Simulation summary

formula, space group, system, theory, remark, result
Nb2AuAl3 intermetallic, P4/mmm, (001)-oriented surface, r²SCAN+rVV10, -, work function 4.99 eV
HgBeS2, I-42d, "interstitial S, in the growth that favours it most", r²SCAN with HSE06 band edges, -, formation energy with Fermi level at valence band top (charge -2) 7.29 eV
ivsite (Na3(HSO4)(SO4)), -, "(010)-oriented surface, outermost layer half a plane of Na, subsurface O, from the bulk band edges", DFT-HSE06, -, surface ionization energy 7.18 eV
cesium rubidium cadmium phosphide CsRbCd2P2, P4mm, -, PET-MAD-S 1.6+D3(BJ) (machine-learned potential), -, elastic constant C44 13.67 GPa; Poisson's ratio (Hill average) 0.243; longitudinal speed of sound in a polycrystal 3.217 km/s; transverse speed of sound in a polycrystal 1.874 km/s; elastic Debye temperature 204.0 K
Ba2NiSi3, P-62m, "(33-61) surface, no spin", DFT-r2SCAN, -, surface energy 0.84 J/m²
Ag3Sn/3C-SiC(110) Schottky contact, -, -, DFT-r2SCAN, -, interface energy 2.26 J/m²
SrMg2AuSi, I4mm, -, DFT-r2SCAN, -, resistivity times mean free path along worst axis 21.5 ×10⁻¹⁶ Ω m²
Li3Hg intermetallic, Fm-3m, -, PBEsol with spin–orbit coupling, -, plasma energy 6.3 eV; root mean square Fermi speed 0.78 ×10⁶ m/s; states of both spins at Fermi level 0.42 per eV per atom; electron phonon coupling lambda 0.73; transport electron phonon coupling 0.78; phonon energy below which half of the transport coupling lies 5.4 meV
Ba5Ga2 intermetallic, Ibam, -, DFT-r2SCAN, -, calculated whole band gap of the insulating spin 0.12 eV
Sm3AgSiS7, P63, -, r²SCAN shifted to the HSE06 gap, 4f levels left out, onset of direct absorption at 1 per μm 3.14 eV; calculated onset above band gap 0.51 eV; onset of direct absorption at 10 per μm 3.75 eV; direct absorption at 589 nm 0.00 per μm; efficiency of an ideal solar cell 0.5 μm thick by direct absorption 3.5 %
NaLaMgPoO6, P21/m, -, DFT-r2SCAN, -, volume 12.9 Å³ per atom
Cu6Zn6In, C2/m, "neutral Cu vacancy (site 2 of 2), 26-atom cell", DFT-HSE06, -, density of states within about 0.4 eV of the Fermi level 0.211 states/eV per atom
Zr12AuAl3 intermetallic, P4/mmm, -, DFT-r2SCAN, -, mean Bader charge (Zr) 0.51 e; mean Bader charge (Au) -2.27 e; mean Bader charge (Al) -1.27 e
C12H24Cl2CuMn2N4O8, P-1, -, r²SCAN+rVV10, -, calculated least direct gap 1.01 eV
MgMoO4·H2O, P-1, -, DFT-HSE06, -, electronic permittivity 2.77; refractive index 1.67; birefringence 0.043; reflectance below the gap 0.062; electronic polarisability 9.39 Å³ per formula unit
HfSiO4 (hafnium orthosilicate), I41/amd, hafnium vacancy defect, DFT-r2SCAN, the host may rearrange around v_Hf(+1), transition level above valence band (+1/0) 0.23 eV